Computed values

[r2SCAN] crystalline Ru3Pt in contact with amorphous HfSiO4 (remark: a learned potential made the glass): metal work function after separation from the dielectric = 5.197 eV, work of separation W_sep without relaxation = 0.944 J m⁻²
[r2SCAN] largely disordered Sc3Ru in contact with amorphous Al2O3 (remark: a learned potential made the glass): metal work function after separation from the dielectric = 3.034 eV, work of separation W_sep without relaxation = 4.358 J m⁻²
[r2SCAN] crystalline MgW in contact with amorphous ZrO2 (remark: a learned potential made the glass): metal work function after separation from the dielectric = 3.616 eV, work of separation W_sep without relaxation = 3.185 J m⁻²
[r2SCAN] largely disordered AlZr on amorphous Al2O3 with 7 O/nm² between them (remark: a learned potential made the glass): metal work function after separation from the dielectric = 3.699 eV
[r2SCAN] CrHf in contact with amorphous Al2O3 (remark: a learned potential made the glass): metal work function after separation from the dielectric = 3.441 eV, work of separation W_sep without relaxation = 3.560 J m⁻²
[r2SCAN] AuZr in contact with amorphous ZrO2 (remark: a learned potential made the glass): metal work function after separation from the dielectric = 3.46 eV, work of separation W_sep without relaxation = 3.42 J m⁻²
[r2SCAN] crystalline Zr3TiN4 in contact with amorphous HfO2, with 4.5 interfacial O atoms per nm² (remark: a learned potential made the glass): metal work function after separation from the dielectric = 5.338 eV
[r2SCAN] Ta3Pd in contact with amorphous ZrO2 (remark: a learned potential made the glass): metal work function after separation from the dielectric = 4.005 eV, work of separation W_sep without relaxation = 3.126 J m⁻²
[r2SCAN] Tc3Ti on amorphous HfO2 (remark: a learned potential made the glass): metal work function after separation from the dielectric = 3.97 eV, work of separation W_sep without relaxation = 2.91 J m⁻²
[r2SCAN] Pd3Cd on amorphous HfO2 (remark: a learned potential made the glass): metal work function after separation from the dielectric = 4.525 eV, work of separation W_sep without relaxation = 1.083 J m⁻²
[r2SCAN] Sc3Hf in contact with amorphous HfSiO4 (remark: a learned potential made the glass): metal work function after separation from the dielectric = 3.032 eV, work of separation W_sep without relaxation = 3.642 J m⁻²
[r2SCAN] largely disordered Mg3Nb on amorphous ZrO2 with 7 O/nm² between them (remark: a learned potential made the glass): metal work function after separation from the dielectric = 3.707 eV
[r2SCAN] PtSb in contact with amorphous HfO2 (remark: a learned potential made the glass): metal work function after separation from the dielectric = 4.48 eV, work of separation W_sep without relaxation = 0.242 J m⁻²
[r2SCAN] Mg3Nb on amorphous HfO2 (remark: a learned potential made the glass): metal work function after separation from the dielectric = 3.405 eV
[r2SCAN] Fe3Ni in contact with amorphous HfO2 (remark: a learned potential made the glass): metal work function after separation from the dielectric = 4.148 eV, work of separation W_sep without relaxation = 2.058 J m⁻²
[r2SCAN] SnSr in contact with amorphous ZrO2 (remark: a learned potential made the glass): metal work function after separation from the dielectric = 2.65 eV, work of separation W_sep without relaxation = 1.98 J m⁻²